{"formula": "Ba2 Sn1 Te3", "sg": "P-3m1, no. 164", "xc": "r²SCAN+rVV10", "mean on site force constant (Ba) [N/m]": 62, "mean on site force constant (Sn) [N/m]": 30, "mean on site force constant (Te) [N/m]": 54}
{"formula": "manganese phosphorus trisulfide (MnPS3)", "sg": "R-3, no. 148", "xc": "r²SCAN+rVV10", "mean on site force constant (Mn) [N/m]": 67, "mean on site force constant (P) [N/m]": 379, "mean on site force constant (S) [N/m]": 152}